Computed values

Within r²SCAN, Ruddlesden-Popper Sr3Fe2O6 (I4/mmm) (remark: not the ground state) is found to have a net magnetic moment per formula unit of 9.44 μB.
Pd7Be (R3) was studied in r²SCAN (remark: the magnetic order is undecided), where its magnetic moment equals 0.94 μB per formula unit.
Within r²SCAN, LiAlW2Si3N8 (Cm) is found to have a total spin moment of 0.00 μB per formula unit.
Within r²SCAN, Lu₂TiO₅ (No. 40) is found to have a magnetic moment of 0.00 μB per formula unit.
Within GGA-PBEsol, Hf4Ta2TlB8Bi (Imm2) is found to have a magnetic moment per formula unit of 0.00 μB.
iron dioxide (FeO₂) (No. 102) was studied in GGA-PBEsol, where its net magnetic moment equals 0.00 μB/formula unit.
Ti₄FeRu (No. 38) was studied in r²SCAN, where its net moment per formula unit equals 0.00 μB.
Within r²SCAN, YHf₃N (No. 221) is found to have a magnetic moment per formula unit of 0.00 μB.
Within r²SCAN, YSnGeSi₆O (No. 166) is found to have a magnetic moment per formula unit of 0.00 μB.
Cs₂K₈U₅O₂₀ (No. 12) was studied in r²SCAN, where its total magnetic moment equals 0.00 μB per formula unit.
cobalt digermanide (CoGe₂) (No. 64) was studied in GGA-PBEsol, where its magnetic moment equals 0.00 μB/formula unit.
Within r²SCAN, Li3Ag2F10 (Cmm2) is found to have a net magnetic moment of 0.00 μB/formula unit.
Within r²SCAN, NaTi₂O₃ (No. 164) is found to have a net magnetic moment of 0.00 μB/formula unit.
Within r²SCAN, Co₄H (No. 139) is found to have a net moment of 7.0 μB per formula unit.
Cs₃SnPTe₂ (No. 14) was studied in r2SCAN+rVV10, where its magnetic moment per formula unit equals 0.00 μB.
copper monofluorophosphate (CuPO₃F) (No. 2) was studied in r2SCAN+U, where its net moment equals 0.00 μB/formula unit.